* NaAgZn2F6 (C2/c): r2SCAN shifted to the HSE06 gap onset of direct absorption at 1 per μm 5.11 eV, computed onset above band gap 0.86 eV, onset of direct absorption at 10 per μm 6.74 eV, direct absorption at 589 nm 0.00 per μm, efficiency of an ideal solar cell 0.5 μm thick by direct absorption 0.0 %
* ordered CaZr0.25Ti0.75SiO5 (P-1): r2SCAN shifted to the HSE06 gap onset of direct absorption at 1 per μm 5.02 eV, computed onset above band gap 0.18 eV, onset of direct absorption at 10 per μm 5.20 eV, direct absorption at 589 nm 0.00 per μm, efficiency of an ideal solar cell 0.5 μm thick by direct absorption 0.0 %
* Sr2GaCmO5 (Fmmm): r2SCAN shifted to the HSE06 gap onset of direct absorption at 1 per μm 4.83 eV, computed onset above band gap 0.23 eV, onset of direct absorption at 10 per μm 5.43 eV, direct absorption at 589 nm 0.00 per μm, efficiency of an ideal solar cell 0.5 μm thick by direct absorption 0.0 %
* In(TeO3)F (P21/c): r2SCAN+rVV10 shifted to the HSE06 gap onset of direct absorption at 1 per μm 5.01 eV, computed onset above band gap 0.15 eV, onset of direct absorption at 10 per μm 5.21 eV, direct absorption at 589 nm 0.00 per μm, efficiency of an ideal solar cell 0.5 μm thick by direct absorption 0.0 %